Calculated properties

compound  space group  case  theory  remark  result
La<sub>2</sub>Pd<sub>6</sub>Si  P-3m1  -  r2SCAN  -  field gradient Vzz (La) -3.90 ×10²¹ V/m²; field gradient's asymmetry (La) 0.00; quadrupole coupling size (La) 19.4 MHz; highest NQR line (La) 4.16 MHz; field gradient Vzz (Pd) -11.0 ×10²¹ V/m²; field gradient's asymmetry (Pd) 0.74
BiCuP<sub>2</sub>Se<sub>6</sub>  R-3  two-dimensional crystal, 1 ML  HSE06+D3  -  cleavage energy 0.23 J/m²
Cmcm Nb<sub>2</sub>B<sub>3</sub> (010) grown on Cmce KO (010)  -  -  r2SCAN+rVV10  this method failed a lab check: work of separation  work of separation 2.91 J/m²
CdTe<sub>5</sub>Zn<sub>4</sub>  P3m1  electrons in the conduction band  r2SCAN + spin-orbit coupling  -  Seebeck coefficient at 300 K (doping 1e+18 per cm³) -223 μV/K; Seebeck coefficient at 300 K (doping 1e+19 per cm³) -79 μV/K; Seebeck coefficient at 300 K (doping 1e+20 per cm³) -39 μV/K